Formula & Space group & Functional & Result \\
\hline
KGaSSe & C2/m, monoclinic & r²SCAN+rVV10 & unit cell volume 409.3 Å³; number of atoms in the cell 16 \\
potassium iodide & Pm$\bar{3}$m, cubic & PET-OMAD-S (machine-learned potential) & unit cell volume 75.49 Å³; number of formula units Z 1 \\
ZrSn$_3$S$_8$ & R$\bar{3}$m, rhombohedral & DFT-PBE & unit cell volume (hexagonal axes) 880.3 Å³; number of atoms in the cell 36 \\
Zr$_4$SiC$_2$Sb & P$\bar{6}$m2, hexagonal & DFT-r2SCAN & unit cell volume 136.6 Å³; number of atoms in the cell 8 \\
cubic germanium selenide & - & r²SCAN+SOC & unit cell volume (Z = 4) 177.3 Å³ \\
Sc$_3$Hf$_3$FeBi$_2$ & P$\bar{6}$2m, hexagonal & DFT-r2SCAN & unit cell volume (Z = 1) 204.5 Å³ \\
HfNbWAl$_9$ & Fmm2, orthorhombic & DFT-PBEsol & unit cell volume 752.4 Å³; number of formula units Z 4 \\
ErRhZn & Pnma, orthorhombic & DFT-r2SCAN & unit cell volume 217.6 Å³; number of formula units Z 4; volume per atom 18.13 Å³ \\
Nb6C3N2 & C2/m & DFT-PBEsol & unit cell volume 257.6 Å³; number of formula units Z 2; volume per atom 11.71 Å³ \\
Sr$_6$IrO & P$\bar{3}$1m, trigonal & DFT-HSE06 & unit cell volume (8 atoms) 323.8 Å³ \\
SrTa$_3$O$_4$ & I4/mcm, tetragonal & DFT-r2SCAN & unit cell volume 456.3 Å³; number of formula units Z 4 \\
Ti$_4$TaAl$_5$ & P2/m, monoclinic & PET-OMat-S (machine-learned potential) & unit cell volume 163.3 Å³; number of formula units Z 1 \\